Simulation summary

* A15 Nb3Pb in Pm-3n: PET-OMat (a learned potential that was trained on PBE), at its own relaxed structure and not DFT's unit cell volume (8 atoms) 156.1 Å³, volume per atom 19.51 Å³
* Ti2ZrNbGe2Si6 in C222: PBEsol unit cell volume (Z = 2) 358.9 Å³, volume per atom 14.96 Å³
* AsPTe3 in C2/m: rVV10 unit cell volume 569.2 Å³, number of atoms in the cell 20
* Ag8Si in I4/mmm: GFN1-xTB (tight binding) unit cell volume (Z = 2) 329.9 Å³
* LiIrSi2O6 in R3: MACE-MPA-0 (machine-learned potential) unit cell volume (hexagonal axes) 262.0 Å³, number of formula units Z 3
* TaMo3As4 in P-6m2: optB88-vdW unit cell volume 136.5 Å³, number of atoms in the cell 8, volume per atom 17.06 Å³
* Sr2ZrNbO6 in P4/mmm: PBE unit cell volume (10 atoms) 139.7 Å³
* Mg2CdZnS4 in P-4m2: MACE-MPA-0 (machine-learned potential) unit cell volume 185.1 Å³, number of formula units Z 1
* MgZnO2 in Pmc21: r2SCAN+D3(BJ)-ATM unit cell volume (8 atoms) 93.72 Å³, volume per atom 11.71 Å³
* β-manganese dioxide: PBE (remark: not the ground state) unit cell volume 57.20 Å³, number of formula units Z 2, volume per atom 9.534 Å³
* Ti2V2Mn in I4/mmm: MACE-MPA-0 (machine-learned potential) unit cell volume 139.6 Å³, number of formula units Z 2
* Fe2CoNi in Imm2: PBE unit cell volume 90.52 Å³, number of formula units Z 2
* TaNbAsN in Pc: optB88-vdW unit cell volume (Z = 2) 133.3 Å³
* Ti16N21 in C2/m: r²SCAN unit cell volume 781.4 Å³, number of atoms in the cell 74
* tantalum monofluoride in P-1: r²SCAN unit cell volume 1133 Å³, number of formula units Z 36
* NbMo3Te8 in P-6m2: rev-vdW-DF2 unit cell volume 307.7 Å³, number of formula units Z 1
* LiLu4RhSi4 in P2_1/m: r²SCAN unit cell volume (20 atoms) 373.0 Å³
* BaZrTe3 in P6_3/mmc: MACE-MPA-0 (machine-learned potential) unit cell volume 343.5 Å³, number of formula units Z 2
* SO2 in I41/amd: vdW-DF2 unit cell volume 153.3 Å³, number of atoms in the cell 12
* MgHSCl in P6_3mc: r2SCAN+rVV10 unit cell volume (8 atoms) 148.3 Å³
* Ti2Ta2C3 in C2/m: r²SCAN unit cell volume 168.6 Å³, number of atoms in the cell 14
* Ti4Ni5Ag3Al4 in P-43m: SevenNet-0 (machine-learned potential) unit cell volume (Z = 1) 228.0 Å³
* mercuric oxide in P3_221: r2SCAN+D3(BJ) unit cell volume 97.66 Å³, number of atoms in the cell 6
* Ruddlesden–Popper Li2SrTa2O7 in I4/mmm: PBE unit cell volume (24 atoms) 292.7 Å³